Calculations on La2 Ru1 Sn2 (#12) with r²SCAN yield a states at Fermi level with spin-orbit coupling of 0.77 per eV per atom.
With HSE, we obtain for beta-NaFeO2-type CdGeN2 a calculated band gap of 2.31 eV.
Calculations on Ag1 Cl6 Re1 (#148) with r²SCAN yield a plasma frequency of 1.17 eV, a rms Fermi velocity of 1.72 ×10⁵ m/s, a resistivity times mean free path of 65.7 ×10⁻¹⁶ Ω m², a lowest plasma frequency of 1.13 eV, a highest plasma frequency of 1.23 eV and a resistivity times mean free path along best axis of 60.2 ×10⁻¹⁶ Ω m².
Calculations on Ag2 Ca3 In9 (#71) with r²SCAN yield a mean Bader charge (Ca) of 1.38 e, a mean Bader charge (Ag) of -0.46 e and a mean Bader charge (In) of -0.36 e.
With HSE, we obtain for Hf3TiN4 (P4/mmm) a volume of 11.1 Å³/atom.
With r2SCAN+rVV10, we obtain for Nb2SiTe4 (2L) a normal stiffness of 50.1 GPa/nm, a shear stiffness of 15.4 GPa/nm and a gap between the layers' outermost nuclei of 3.43 Å.
With r²SCAN, we obtain for Al1 Ge1 Sc2 (#11) an interband ε2 (0.5 eV) of 40, an interband ε2 (0.75 eV) of 31, an interband ε2 (1 eV) of 19, an interband ε2 (1.25 eV) of 16, an interband ε2 (1.5 eV) of 13 and an interband ε2 (2 eV) of 14.
With r2SCAN+rVV10 with HSE06 band edges, we obtain for a Sn vacancy in Ag2 Be1 Se4 Sn1 (#82) a unpaired electrons (charge +2) of 0.00, a unpaired electrons (charge +1) of 1, a unpaired electrons (charge 0) of 0.00, a unpaired electrons (charge -1) of 1, a unpaired electrons (charge -2) of 2 and a unpaired electrons (charge -3) of 1.
Calculations on Ge2 La2 Nb1 Ti1 (#115) (+2% biaxial strain in the (001) plane) with HSE yield a lowest optical phonon at the zone centre (negative if imaginary) of 80.50 cm⁻¹.
Calculations on BeB2CN4 (I-42m) with r²SCAN yield a formation energy of -0.89 eV/atom.
Calculations on RbCaRhCl6 (P312) with r2SCAN+rVV10 shifted to the HSE06 gap yield an onset of direct absorption at 1 per μm of 3.73 eV, a calculated onset above band gap of 0.06 eV, an onset of direct absorption at 10 per μm of 3.83 eV, a direct absorption at 589 nm of 0.00 per μm and an efficiency of an ideal solar cell 0.5 μm thick by direct absorption of 0.5 %.
With r²SCAN, we obtain for a two-dimensional structure of Mo1 Nb1 S4 (+4% biaxial strain in its plane) a work function of 6.27 eV.
Calculations on Al2 Mg1 Se4 (#166) with rev-vdW-DF2 yield a lowest optical phonon at the zone centre (negative if imaginary) of 39.81 cm⁻¹.
Calculations on AgCuF4 (I4/mcm) with r2SCAN+U yield a wavelength (dip in reflectance) of 660 nm and a reflectance (dip in reflectance) of 2 %.
Calculations on Ge1 Mn2 Se4 (#121) (-1.6% uniaxial strain along [001]) with r²SCAN (remark: doubtful: it relaxed to a cell whose proportions differ from the given one's by over 8%) yield a mean electron effective mass of 0.90 m_e.
Calculations on Lu2N (I41/amd) with GGA-PBEsol yield a lowest optical phonon at the zone centre (negative if imaginary) of 101.3 cm⁻¹.
Calculations on C2 Lu1 Pt1 (#129) with GGA-PBEsol yield a lowest optical phonon at the zone centre (negative if imaginary) of -137.0 cm⁻¹.
Calculations on wolframite-type GaTaO4 (P2/c) with r²SCAN yield a density of 8.22 g/cm³, an energy above competing phases of -15 meV/atom and a cohesive energy of 6.38 eV/atom.
Calculations on Tl3ThF7 (Cmcm) with r²SCAN yield a hole mass (along c) of 0.41 m_e and a hole mass (along a) of 46 m_e.
With MACE-MPA-0 (machine-learned potential), we obtain for CsAu3Te2 (P-3m1) (remark: doubtful: it relaxed to a cell whose proportions differ from the given one's by over 8%) a shear modulus (Hill average) of 3.52 GPa, a Young's modulus (Hill average) of 9.60 GPa, an elastic constant C11 of 20.92 GPa, an elastic constant C12 of 12.55 GPa, an elastic constant C13 of 8.91 GPa and an elastic constant C33 of 11.49 GPa.
With r²SCAN, we obtain for ordered Hf0.5Ti1.5Al (#164) a calculated band gap of 0.00 eV.
With r2SCAN+rVV10, we obtain for amorphous Sb38Ge24Se38 (remark: a learned potential made the glass) a density of 5.32 g/cm³.
Calculations on Pd5Pt4Al4 (I4/m) with r²SCAN yield an elastic constant (C16) of 4.3 GPa.
With HSE, we obtain for In substituting for Ti (site 2 of 3) in Li2Ti6O13 (C2/m) (1 in 12) (remark: doubtful: the cell isn't fully relaxed) a substitution energy of 7.61 eV.